Simulation summary

Within r²SCAN+rVV10, tetragonal Al2 As1 Se4 (P4/nnc) is found to have a computed electronic band gap of 2.00 eV.
cubic Cr1 V3 (Fm-3m) was studied in WC, where its near-Fermi-level density of states (DOS, window half-width ≈ 0.4 eV) equals 1.391 states/eV per atom.